Computed values

trigonal NaLiBe$_{2}$As$_{2}$ [#164]
functional: PET-OMat-S (machine-learned potential)
stiffness matrix element C44: 17.76 GPa
Poisson's ratio from the Hill-averaged bulk and shear moduli: 0.200
longitudinal sound speed in the polycrystalline material: 5.347 km s⁻¹
v$_{t}$ (polycrystal): 3.275 km s⁻¹
θ$_{D}$ from the mean sound velocity: 416.4 K

rhombohedral YInSe$_{2}$ [#166]
functional: r2SCAN + SOC
remark: The undoped crystal's own electrons and holes change the coefficient by 10 μV/K or more up to 10¹⁸ per cm³ at 900 K, and the second set's often at heavier doping and lower temperature too. Those values hang on the gap, and on giving electrons and holes the same relaxation time. r2SCAN usually makes a gap too narrow. HSE06 gives these bands a gap of 1.15 eV
intrinsic thermopower at 600 K with a scattering rate proportional to the density of states: 716 μV K⁻¹
intrinsic thermopower at 900 K with a scattering rate proportional to the density of states: 472 μV K⁻¹

MnTiO4 [Cccm]
functional: r2SCAN+U
average QTAIM charge of Mn: 1.97 e
average QTAIM charge of Ti: 2.42 e
average QTAIM charge of O: -1.10 e

C8H16CuN8Pt [P-1]
functional: r2SCAN+rVV10
m*$_{DOS}$ (electrons): 7.7 m_e
effective DOS N$_{c}$ (T = 300 K): 5.3e+20 cm^-3
energy separation to the next conduction band of the same spin: 0.69 eV
absolute energy difference between the majority- and minority-spin conduction band edges: 0.75 eV
effective mass of holes: 28 m_e
m$_{dh}$*: 11 m_e

Hf$_{25}$Ti$_{8.3}$O$_{66.7}$ glass
functional: r2SCAN+rVV10
remark: a learned potential made the glass
harmonic specific heat at 100 K: 0.128 kJ/(kg K)
harmonic specific heat at 150 K: 0.194 kJ/(kg K)
harmonic specific heat at 200 K: 0.246 kJ/(kg K)
harmonic specific heat at 250 K: 0.286 kJ/(kg K)
harmonic specific heat at 300 K: 0.315 kJ/(kg K)
harmonic specific heat at 400 K: 0.352 kJ/(kg K)

orthorhombic LaRh$_{3}$GeB [#63]
functional: r2SCAN
average interband dielectric loss factor ε″ over the 800–2500 nm band: 25

orthorhombic Cu$_{2}$SnS$_{2}$Se [#36]
functional: r2SCAN+rVV10
V/N: 20.7 A^3/atom

trigonal BiCoOsO$_{6}$ [#149]
functional: r2SCAN+U
size of the spin moment per osmium atom with spin-orbit interaction included: 0.85 μ_B
net spin magnetic moment including spin–orbit interaction: 1.86 μB per formula unit

orthorhombic Mg$_{2}$CdZnTe$_{2}$Se$_{2}$ [#25]
functional: HSE06
V/N: 29.3 A^3/atom

monoclinic Ca$_{4}$Pd$_{2}$Au$_{5}$ [#10]
functional: r2SCAN
formation energy per atom: -0.74 eV/atom

HfAl4C4 [P-3m1]
functional: r2SCAN
bulk elastic modulus: 188 GPa

Sn in place of Al or In at the interface of In0.5Al0.5As on InP(001), 1.43×10¹⁴ per cm²
functional: r2SCAN
E$_{rel}$ (Al site, In$_{0.5}$Al$_{0.5}$As interior, main interface site = 0): 0.07 eV
E$_{rel}$ (In site, In$_{0.5}$Al$_{0.5}$As interior, main interface site = 0): 0.02 eV

La$_{2}$Si$_{2}$O$_{7}$ (011) (P2$_{1}$/c) deposited on CaZnF$_{4}$ (001) (I4$_{1}$/a)
functional: r2SCAN+rVV10
work of separation W$_{sep}$: 1.28 J/m2
shortest nearest-neighbor distance across the interface: 2.26 Å
interface dipole (ID): -3.02 eV

tetragonal AuInSn [#131]
functional: MS-B86bl
V/N: 24.3 A^3/atom

triclinic CsS$_{3}$ [#2]
functional: r2SCAN+rVV10 shifted to the HSE06 gap
calculated onset energy in excess of the band gap E$_{g}$: 0.09 eV
direct absorption onset at α = 10 μm⁻¹: 2.65 eV
optical absorption coefficient for vertical transitions at a wavelength of 589 nm: 0.00 per μm
ideal solar conversion efficiency of a 0.5 micron thick PV cell without phonon-assisted absorption: 12.1 %

In2PN [I-42d], (101) surface
functional: r2SCAN
γ$_{surf}$: 1.11 J/m2

YNiRh2 [R-3m]
functional: r2SCAN
bare conduction-electron plasma energy E$_{p}$: 3.31 eV
lowest of the three principal unscreened plasma energies: 2.93 eV
lowest plasmon excitation energy: 9.66 eV
plasmonic figure of merit −ε′/ε″ at 633 nm: 0.55
solar absorptance of an opaque sample: 32 %
luminous transmittance T$_{lum}$ for a 10 nm thin film: 20 %

trigonal ZnCoTeO$_{6}$ [#163]
functional: r2SCAN+U
convex hull distance ΔE$_{hull}$: 60 meV per atom
calculated density: 6.11 g/cm^3
SOC-corrected formation energy: -1.187 eV/atom

SrNiN3 [C2/m]
functional: r2SCAN shifted to the HSE06 gap
long-wavelength refractive index: 2.54
electronic dielectric constant: 6.45
index of refraction at 589 nm: 3.26
Δn(λ → ∞): 1.324
birefringence (λ = 589 nm): 1.813
direct absorption onset at α = 1 μm⁻¹: 2.05 eV

rhombohedral ScCu$_{9}$Ga$_{2}$ [#166]
functional: r2SCAN
ratio of absorption cross-section to particle volume for a small sphere suspended in water at wavelengths of 400 to 700 nm: 16 μm²/μm³
ratio of absorption cross-section to particle volume for a small sphere suspended in water at wavelengths of 700 to 1350 nm: 3.3 μm²/μm³

trigonal Sr$_{2}$SnS$_{3}$ [#164], neutral S monovacancy (V$_{S}$), S-rich
functional: HSE06+D3
formation energy E$_{f}$: 3.47 eV

Pd (110) (Fm-3m) deposited on LaYO$_{3}$ (100) (Pnma)
functional: r2SCAN+rVV10
shortest nearest-neighbor distance across the interface: 2.05 Å
interface dipole (ID): 0.996 eV

I-Cu$_{2}$MoS$_{4}$ [#121]
functional: r2SCAN+rVV10
bulk elastic modulus: 33 GPa

Sr2CrVO6 [Fm-3m]
functional: r2SCAN+U
F$_{vib}$ including zero-point energy at 50 K: 63 meV per atom
F$_{vib}$ including zero-point energy at 100 K: 62 meV per atom
F$_{vib}$ including zero-point energy at 200 K: 52 meV per atom
F$_{vib}$ including zero-point energy at 298 K: 36 meV per atom
F$_{vib}$ including zero-point energy at 600 K: -52 meV per atom
F$_{vib}$ including zero-point energy at 1000 K: -225 meV per atom

alpha-GaPO$_{4}$, at 300 K
functional: r2SCAN
isochoric heat capacity per unit volume: 2.07 MJ/(m³ K)

orthorhombic TiPd$_{3}$Sn [#63]
functional: r2SCAN
ρλ along the worst axis: 76.4 ×10⁻¹⁶ Ω m²

hexagonal Gd$_{2}$O$_{3}$, +3.6% shear strain between [11-20] and [1-100]
functional: HSE06+BSE
remark: doubtful
binding energy of the first direct exciton: 0.731 eV
n(589 nm) with excitonic effects: 2.102
measured: unstrained Gd2O3 (Ia-3): refractive index = 1.96

cubic CdF$_{2}$
functional: r2SCAN + SOC
band gap E$_{g}$ including spin-orbit coupling (r2SCAN): 3.79 eV
measured: band gap = 8.0 eV (cubic fluorite)

monoclinic La$_{18}$Ni$_{12}$O$_{41}$ [#8]
functional: r2SCAN+U
convex hull distance ΔE$_{hull}$: 17 meV per atom
calculated density: 6.98 g/cm^3

tetragonal PrTeCl [#129], mobile electrons
functional: r2SCAN + SOC
remark: The undoped crystal's own electrons and holes change the coefficient by 10 μV/K or more up to 10¹⁸ per cm³ at 600 K and up to 10¹⁹ at 900 K, and the second set's often at heavier doping and lower temperature too. Those values hang on the gap, and on giving electrons and holes the same relaxation time. r2SCAN usually makes a gap too narrow. In the DFT code and without spin-orbit coupling, HSE06 gives these bands a gap of 1.01 eV
S (300 K, doping 1e+18 cm⁻³): -382 μV K⁻¹
S (300 K, doping 1e+19 cm⁻³): -193 μV K⁻¹
S (300 K, doping 1e+20 cm⁻³): -58 μV K⁻¹

monoclinic CsAmPS$_{4}$ [#11]
functional: r2SCAN+rVV10
P–S nearest-neighbor distance: 2.03 Å
Am–S nearest-neighbor distance: 2.93 Å
Cs–S nearest-neighbor distance: 3.46 Å

triclinic Sn$_{2}$Se$_{3}$S [#2]
functional: HSE06 + SOC
Seebeck coefficient along the maximum-conductivity direction at zero doping and T = 600 K: -451 μV K⁻¹
Seebeck coefficient along the maximum-conductivity direction at zero doping and T = 900 K: -369 μV K⁻¹
Seebeck coefficient S of the undoped material at 600 K along the axis of second-highest conductivity: -587 μV K⁻¹
Seebeck coefficient S of the undoped material at 900 K along the axis of second-highest conductivity: -464 μV K⁻¹
S (undoped, third-best conducting axis, 600 K): -464 μV K⁻¹
S (undoped, third-best conducting axis, 900 K): -327 μV K⁻¹